DFT results

Q: What does PBEsol give for NaSn$_{2}$As$_{2}$ in R$\bar{3}$m?
A: The volume of the unit cell (hexagonal axes, 15 atoms) is 382.0 Å³.

Task: estimate the PBE result for Al$_{2}$Ti in Immm.
Answer: volume of the unit cell (Z = 2) 98.29 Å³ and volume per atom 16.38 Å³

Q: What does r²SCAN+rVV10 give for RaHfTe$_{3}$ in Pnma?
A: The volume of the unit cell (20 atoms) is 701.0 Å³.

Q: What does r2SCAN give for Ti2MnRh2AuAlGa in I212121?
A: The volume of the unit cell is 453.4 Å³ and the number of formula units Z is 4.